| compound | symmetry | case | lab value | theory | result |
|---|---|---|---|---|---|
| zinc-blende ZnS | F-43m | - | linear thermal expansion coefficient = 7 10⁻⁶/K (zincblende), Grüneisen parameter = -0.14 (zincblende, low-temperature limit, from thermal expansion), heat capacity = 45.8 J/(mol K) (cubic, 300 K), standard entropy = 57.7 J/(mol K) (sphalerite, 298.15 K) | DFT (LDA) | linear CTE α_avg (300 K) 5.839 10⁻⁶/K; Grüneisen parameter at 300 K 0.762; isobaric heat capacity C_p at T = 300 K 44.82 J/(mol K); entropy at 298.15 K 57.24 J/(mol K) |
| CsLi2Cl3 | Imm2 | element: Cs | - | a learned potential, harmonic, at constant volume, on a structure that the potential relaxed and DFT didn't | lattice specific heat C_v at 298 K (harmonic phonons, ML potential) 136.8 J/(mol K) |
| Al2Cu | P-3m1 | - | - | DFT (PBEsol) | entropy at 298.15 K 87.06 J/(mol K) |
| rhombohedral bismuth (Bi) | - | P = 1 GPa | Bi (R-3m) at ambient pressure: linear thermal expansion coefficient = 13.5 10⁻⁶/K; Bi (rhombohedral, R-3m) at ambient pressure: Grüneisen parameter = 1.05 (293 K), heat capacity = 25.4 J/(mol K) (273 to 373 K), standard entropy = 13.56 cal/(mol K) | DFT (PBEsol) | softest optical mode frequency at q = 0 (negative if unstable) 63.29 cm^-1; linear CTE α_avg (300 K) 8.042 10⁻⁶/K; Grüneisen parameter at 300 K 0.861; isobaric heat capacity C_p at T = 300 K 24.99 J/(mol K); entropy at 298.15 K 55.18 J/(mol K) |
| NaPrF4 | P3 | temperature: 300 | - | self-consistent phonons (a learned potential corrected by r2SCAN+rVV10, on DFT's structure as the potential relaxed it when warm) | vibrational contribution to the free energy at 300 K by SCPH with an interatomic potential corrected to the r2SCAN level 9.0 meV atom⁻¹; vibrational entropy at 300 K by SCPH in a potential corrected to r2SCAN 150.0 J/(mol K); lowest temperature of dynamical stability from SCPH with an r2SCAN-corrected MLIP 0.0 K; degree of anharmonicity σ at 300 K from SCPH with a machine-learned potential corrected to r2SCAN, neglecting zero-point vibrations 0.25 |
| HfSiS | P4/nmm | - | - | PET-OMAD-S (machine-learned potential) | softest optical mode frequency at q = 0 (negative if unstable) 98.05 cm^-1; linear CTE α_avg (300 K) 7.690 10⁻⁶/K; α_⊥c(300 K) 8.388 10⁻⁶/K; CTE ∥ c at 300 K 6.296 10⁻⁶/K; Grüneisen parameter at 300 K 1.395; isobaric heat capacity C_p at T = 300 K 66.93 J/(mol K) |
| Y2Ni2Sn | P4/mbm | - | - | r2SCAN, harmonic | upper bound over lower bound of the lowest forbidden phonon frequency range (DFT-r2SCAN, 1 if there is none) 1.07; zero-point energy (ZPE) calculated with r2SCAN 23.0 meV atom⁻¹; r2SCAN vibrational entropy at 298 K 198.0 J/(mol K) |
| TiAl2 | I41/amd | - | - | PET-MAD corrected by r2SCAN, by thermodynamic integration | T_m 1866 K; heat of fusion by a potential corrected by DFT 92.7 kJ/mol; relative volume change upon melting from a DFT-corrected interatomic potential 8.5 % |
| Ag7Sn | P-6m2 | - | - | r2SCAN, quasi-harmonic to first order, at constant pressure, with the electrons' part, if any | C_P (r²SCAN, T = 300 K) 208.0 J/(mol K) |
| RhPt3 | Pm-3m | - | - | PET-OMAD-S (machine-learned potential) | linear CTE α_avg (300 K) 8.202 10⁻⁶/K; Grüneisen parameter at 300 K 2.453; isobaric heat capacity C_p at T = 300 K 97.64 J/(mol K); entropy at 298.15 K 148.24 J/(mol K) |
| CaMg2C3N6 | C2/m | - | - | DFT (PBEsol) | ⟨ε_∞⟩ 3.441; linear CTE α_avg (300 K) 10.72 10⁻⁶/K; Grüneisen parameter at 300 K 1.172; isobaric heat capacity C_p at T = 300 K 201.0 J/(mol K); entropy at 298.15 K 186.0 J/(mol K); directionally averaged long-wavelength refractive index 1.855 |
| La2Be2O5 (lanthanum beryllate) | C2/c | - | - | r2SCAN, harmonic | upper bound over lower bound of the lowest forbidden phonon frequency range (DFT-r2SCAN, 1 if there is none) 1; zero-point energy (ZPE) calculated with r2SCAN 75.8 meV atom⁻¹; r2SCAN vibrational entropy at 298 K 164.7 J/(mol K) |
| rhombohedral aluminium carbide (Al4C3) | - | P = 10 GPa | Al4C3 (R-3m) at ambient pressure: standard entropy = 89 J/(mol K) (298 K) | DFT (PBEsol) | entropy at 298.15 K 81.76 J/(mol K) |
| TaWB3 | Cmcm | - | - | PET-MAD, by thermodynamic integration | melting temperature T_m calculated with a foundation potential 2578 K; heat of fusion by a universal potential 227.0 kJ/mol; volume change on melting (universal potential) 9.5 % |
| Ca2Sb | I4/mmm | - | - | PET-OMAD-S (machine-learned potential) | softest optical mode frequency at q = 0 (negative if unstable) 71.30 cm^-1; linear CTE α_avg (300 K) 16.54 10⁻⁶/K; α_⊥c(300 K) 21.77 10⁻⁶/K; CTE ∥ c at 300 K 6.077 10⁻⁶/K; Grüneisen parameter at 300 K 1.333; isobaric heat capacity C_p at T = 300 K 73.65 J/(mol K) |
| Ca3SbN | Pm-3m | temperature: 300 | - | self-consistent phonons (a learned potential corrected by r2SCAN, on DFT's structure as the potential relaxed it when warm) | vibrational contribution to the free energy at 300 K by SCPH with an interatomic potential corrected to the r2SCAN level -8.7 meV atom⁻¹; vibrational entropy at 300 K by SCPH in a potential corrected to r2SCAN 151.0 J/(mol K); lowest temperature of dynamical stability from SCPH with an r2SCAN-corrected MLIP 0.0 K |